Calculated properties

At the r2SCAN+rVV10 level, CsSbBr₆ (C2/m) shows a minimum Sb–Br interatomic distance of 2.57 Å and a minimum Cs–Br interatomic distance of 3.70 Å.